At the DFT (r2SCAN) level, B3 Ca4 Lu1 O10 (#8) shows a Vzz(Lu) of -20.1 ×10²¹ V/m², an EFG asymmetry parameter η at the Lu site of 0.24, a modulus of the lutetium nuclear quadrupole coupling e²Qq/h of 1699 MHz and a highest NQR transition frequency for Lu of 362 MHz.
At the r²SCAN+rVV10 level, La6SiAs2Te3 (C2/m) shows a Vzz(Si) of 0.38 ×10²¹ V/m², an EFG asymmetry parameter η at the Si site of 0.20, a Vzz(As) of 1.07 ×10²¹ V/m², an EFG asymmetry parameter η at the As site of 0.38, a modulus of the arsenic nuclear quadrupole coupling e²Qq/h of 8.07 MHz and a highest NQR transition frequency for As of 4.13 MHz.
According to DFT (r2SCAN), Pd2 Sc1 Y1 (#123) has a Vzz(Y) of 1.94 ×10²¹ V/m², an EFG asymmetry parameter η at the Y site of 0.00, a Vzz(Sc) of -0.65 ×10²¹ V/m², an EFG asymmetry parameter η at the Sc site of 0.00, a modulus of the scandium nuclear quadrupole coupling e²Qq/h of 3.45 MHz and a highest NQR transition frequency for Sc of 0.740 MHz.
According to r²SCAN+rVV10, Al1 Se3 Si1 (#162) has a Vzz(Al) of -0.22 ×10²¹ V/m², an EFG asymmetry parameter η at the Al site of 0.00, a modulus of the aluminum nuclear quadrupole coupling e²Qq/h of 0.785 MHz, a highest NQR transition frequency for Al of 0.236 MHz, a Vzz(Si) of -4.01 ×10²¹ V/m² and an EFG asymmetry parameter η at the Si site of 0.00.
According to r²SCAN+rVV10, Cs1 Rb1 Sn1 Te3 (#2) has a Vzz(Cs) of -5.45 ×10²¹ V/m², an EFG asymmetry parameter η at the Cs site of 0.87, a modulus of the cesium nuclear quadrupole coupling e²Qq/h of 0.452 MHz, a highest NQR transition frequency for Cs of 0.089 MHz, a Vzz(Rb) of 1.44 ×10²¹ V/m² and an EFG asymmetry parameter η at the Rb site of 0.63.
At the DFT (r2SCAN) level, Co1 Sc1 Si2 (#71) shows a Vzz(Co) of 2.69 ×10²¹ V/m², an EFG asymmetry parameter η at the Co site of 0.93, a modulus of the cobalt nuclear quadrupole coupling e²Qq/h of 27.3 MHz and a highest NQR transition frequency for Co of 5.31 MHz.
At the r²SCAN+U level, F6 Fe1 Sn2 (#14) shows a Vzz(Fe) of 18.9 ×10²¹ V/m², an EFG asymmetry parameter η at the Fe site of 0.10, a Vzz(Sn) of -23.6 ×10²¹ V/m² and an EFG asymmetry parameter η at the Sn site of 0.09.
According to r²SCAN+U, KMnCl2F (P4/mmm) has a Vzz(F) of 8.74 ×10²¹ V/m² and an EFG asymmetry parameter η at the F site of 0.00.
At the r²SCAN+rVV10 level, C15H15I2NO4S2 (#2) shows a Vzz(N) of -11.3 ×10²¹ V/m², an EFG asymmetry parameter η at the N site of 0.05, a modulus of the nitrogen nuclear quadrupole coupling e²Qq/h of 5.59 MHz and a highest NQR transition frequency for N of 4.27 MHz.
At the DFT (r2SCAN) level, EuAt2·2H2O (#15) shows a Vzz(Eu) of 12.9 ×10²¹ V/m², an EFG asymmetry parameter η at the Eu site of 0.62, a modulus of the europium nuclear quadrupole coupling e²Qq/h of 283 MHz, a highest NQR transition frequency for Eu of 79.7 MHz, a Vzz(O) of -13.2 ×10²¹ V/m² and an EFG asymmetry parameter η at the O site of 0.81.
At the r²SCAN+rVV10 level, Na4MgSi2Te6 (C2) shows a Vzz(Mg) of 0.47 ×10²¹ V/m², an EFG asymmetry parameter η at the Mg site of 0.17, a modulus of the magnesium nuclear quadrupole coupling e²Qq/h of 2.24 MHz, a highest NQR transition frequency for Mg of 0.668 MHz, a Vzz(Si) of -2.82 ×10²¹ V/m² and an EFG asymmetry parameter η at the Si site of 0.02.
At the DFT (r2SCAN) level, Cs2K2NaReO6 (C2/m) shows a Vzz(Cs) of 15.3 ×10²¹ V/m², an EFG asymmetry parameter η at the Cs site of 0.35, a modulus of the cesium nuclear quadrupole coupling e²Qq/h of 1.27 MHz, a highest NQR transition frequency for Cs of 0.269 MHz, a Vzz(K) of 3.99 ×10²¹ V/m² and an EFG asymmetry parameter η at the K site of 0.62.